DFT results

## mercury palladium rhodium oxide HgPdRh₂O₆ [Cmmm]
DFT (r2SCAN) results
energy above the hull (EAH): 13 meV per atom
E_coh: 4.01 eV atom⁻¹
N(EF): 0.46 per eV per atom
bare Sommerfeld coefficient: 10.7 mJ/(mol K²)
D_calc: 8.76 g/cm³
formation energy with SOC: -0.758 eV atom⁻¹

## C₇H₁₀O₅ [P1]
r²SCAN+rVV10 results
heat capacity Cv at 50 K: 44 J/(mol K)
heat capacity Cv at 100 K: 77 J/(mol K)
heat capacity Cv at 200 K: 125 J/(mol K)
heat capacity Cv at 298 K: 180 J/(mol K)
heat capacity Cv at 600 K: 323 J/(mol K)
heat capacity Cv at 1000 K: 420 J/(mol K)

## CrPd2Au6 [C2/m]
DFT (r2SCAN) results
energy above the hull (EAH): 0.0 meV per atom
E_coh: 3.69 eV atom⁻¹
N(EF): 0.34 per eV per atom
bare Sommerfeld coefficient: 7.29 mJ/(mol K²)
D_calc: 16.05 g/cm³
formation energy with SOC: -0.120 eV atom⁻¹

## Sr₃TaAs₃O [Pnma]
r²SCAN, harmonic results
r2SCAN ratio of the top to the bottom of the first phonon gap (1 if gapless): 1.35
r2SCAN zero-point vibrational energy: 31.8 meV per atom
r2SCAN vibrational entropy at 298 K: 289.6 J/(mol K)

## platinum silver boride Pt₃AgB [C2/m]
DFT (r2SCAN) results
energy above the hull (EAH): 0.0 meV per atom
E_coh: 5.48 eV atom⁻¹
N(EF): 0.32 per eV per atom
bare Sommerfeld coefficient: 3.80 mJ/(mol K²)
D_calc: 16.13 g/cm³
formation energy with SOC: -0.231 eV atom⁻¹

## lanthanum chromium carbide La₂Cr₂C₃ [C2/m]
DFT (r2SCAN) results
energy above the hull (EAH): 20 meV per atom
E_coh: 5.60 eV atom⁻¹
N(EF): 0.49 per eV per atom
bare Sommerfeld coefficient: 8.19 mJ/(mol K²)
D_calc: 6.51 g/cm³

## Ru-Bi-Pb compound Ru₄Bi₇Pb [Cm]
PBEsol+DMFT results
Sommerfeld constant: 12.47 mJ/(mol K²)

## scandium nitride Sc₈N₅ [R3̄m]
DFT (r2SCAN) results
vib. entropy (50 K): 5 J/(mol K)
vib. entropy (100 K): 39 J/(mol K)
vib. entropy (200 K): 140 J/(mol K)
vib. entropy (298 K): 234 J/(mol K)
vib. entropy (600 K): 434 J/(mol K)
vib. entropy (1000 K): 594 J/(mol K)

## scandium bismuth selenide Sc₂BiSe [R3m]
DFT (r2SCAN) results
energy above the hull (EAH): 104 meV per atom
E_coh: 4.46 eV atom⁻¹
N(EF): 0.59 per eV per atom
bare Sommerfeld coefficient: 5.60 mJ/(mol K²)
D_calc: 6.61 g/cm³
formation energy with SOC: -1.226 eV atom⁻¹

## lanthanum yttrium rhodium germanide LaYRh₄Ge₄ [P4/mmm]
DFT (r2SCAN) results
energy above the hull (EAH): 1 meV per atom
E_coh: 5.49 eV atom⁻¹
N(EF): 0.50 per eV per atom
bare Sommerfeld coefficient: 11.8 mJ/(mol K²)
D_calc: 8.56 g/cm³

## chromium titanium selenide CrTi₂Se₆ [C2/m]
r²SCAN+rVV10 results
energy above the hull (EAH): 19 meV per atom
E_coh: 4.39 eV atom⁻¹
N(EF): 0.23 per eV per atom
bare Sommerfeld coefficient: 4.77 mJ/(mol K²)
D_calc: 5.20 g/cm³

## chromium copper carbide Cr₂CuC [Pmmn]
PBEsol+DMFT results
Sommerfeld constant: 13.548 mJ/(mol K²)

## Au-Zn-In compound Au₆ZnIn [P4/mmm]
DFT (r2SCAN) results
energy above the hull (EAH): 32 meV per atom
E_coh: 3.16 eV atom⁻¹
N(EF): 0.32 per eV per atom
bare Sommerfeld coefficient: 6.08 mJ/(mol K²)
D_calc: 16.11 g/cm³
formation energy with SOC: -0.117 eV atom⁻¹

## Y-Mg-Co-Ni compound YMgCo₂Ni₂ [Imm2]
r²SCAN, quasi-harmonic to first order, at constant pressure, with the electrons' part, if any results
heat capacity at constant pressure at 300 K (r2SCAN): 144.6 J/(mol K)

## Mn2CSb [P63/mmc]
PBEsol+DMFT results
Sommerfeld constant: 39.164 mJ/(mol K²)

## CuAg8Ga2 [C2/m]
DFT (r2SCAN) results
energy above the hull (EAH): 66 meV per atom
E_coh: 2.92 eV atom⁻¹
N(EF): 0.27 per eV per atom
bare Sommerfeld coefficient: 6.9 mJ/(mol K²)
D_calc: 9.74 g/cm³

## niobium iron silicide Nb₂FeSi₃ [P6₃/mmc]
DFT (r2SCAN) results
energy above the hull (EAH): 27 meV per atom
E_coh: 5.79 eV atom⁻¹
N(EF): 0.34 per eV per atom
bare Sommerfeld coefficient: 4.74 mJ/(mol K²)
D_calc: 6.87 g/cm³

## Zr₀.₈₅Ta₀.₀₉La₀.₀₆O₂.₀₁₅ glass
r²SCAN+rVV10 results
remark: a learned potential made the glass
phonon entropy at 300 K: 2.32 k_B per atom
zero-point vibrational energy: 67.7 meV per atom

## tantalum osmium carbide Ta₂OsC₃ [P6̄2m]
a learned potential, harmonic, on a structure that the potential relaxed and DFT didn't results
ω_upper/ω_lower of the lowest phonon gap (MLIP, 1 if none): 2.01
ZPE (MLIP): 75.9 meV per atom
S_vib (298 K, MLIP): 117.0 J/(mol K)

## Ta₀.₆₉Al₀.₂₆Ga₀.₀₅O₂.₁₉ glass
r²SCAN+rVV10 results
remark: a learned potential made the glass
phonon entropy at 300 K: 2.27 k_B per atom
zero-point vibrational energy: 76.0 meV per atom

## 4H-SnS₂, element: Sn
r²SCAN+rVV10, harmonic, at constant volume results
CV(298 K) from r2SCAN harmonic phonons: 67.8 J/(mol K)
experimental value: SnS2 (P-3m1): heat capacity 70.12 J/(mol K) (298 K)

## Ti-Al compound TiAl [Fd3̄m]
PBEsol+DMFT results
Sommerfeld constant: 11.114 mJ/(mol K²)

## Mo2Fe5SiB2 [P4/mbm]
DFT (r2SCAN) results
energy above the hull (EAH): 158 meV per atom
E_coh: 5.32 eV atom⁻¹
N(EF): 0.60 per eV per atom
bare Sommerfeld coefficient: 14.2 mJ/(mol K²)
D_calc: 8.35 g/cm³

## CrB-type VB
PBEsol+DMFT results
Sommerfeld constant: 1.780 mJ/(mol K²)